First-principles data

r2SCAN+rVV10 gives Sc2SbSe (space group Pmmn) a unit cell volume of 184.8 Å³, a number of formula units Z of 2 and a volume per atom of 23.10 Å³.

HSE06 gives Si5CGe4 (space group R3m) a unit cell volume (hexagonal axes) of 572.3 Å³ and a number of formula units Z of 3.

PET-MAD-S 1.6 (machine-learned potential) gives Na₃Sr₃AsSb₂ (space group P6̄2m) a unit cell volume of 272.8 Å³, a number of atoms in the cell of 9 and a volume per atom of 30.31 Å³.

PET-OMat-S (machine-learned potential) predicts that HfS₂ (space group Fm3̄m) has a unit cell volume (Z = 4) of 241.9 Å³.

r2SCAN+rVV10 gives SnTe (space group P2₁3) a unit cell volume of 2101 Å³ and a number of atoms in the cell of 64.

r2SCAN predicts that Ba₂In₄Ga₃Sn (space group P4̄m2) has a unit cell volume of 275.5 Å³ and a number of atoms in the cell of 10.

MS-PBEl gives MgBi₂O₆ (space group P3̄1m) a unit cell volume of 120.4 Å³ and a number of atoms in the cell of 9.

r2SCAN predicts that Sr₂Pd₄P₃ (space group I4̄m2) has a unit cell volume of 342.7 Å³, a number of atoms in the cell of 18 and a volume per atom of 19.04 Å³.

r2SCAN gives Nb₂Ga (space group I4/mmm) a unit cell volume of 102.8 Å³ and a number of atoms in the cell of 6.

r2SCAN predicts that MgCdZnO₃ (space group P3̄m1) has a unit cell volume of 127.8 Å³ and a number of formula units Z of 2.

PBEsol predicts that Hf₃Zr₂N₅ (space group R3̄m) has a unit cell volume (hexagonal axes, 30 atoms) of 345.6 Å³.

r2SCAN gives Ag₂HgMoS₄ (space group I4̄2m) a unit cell volume (16 atoms) of 387.2 Å³.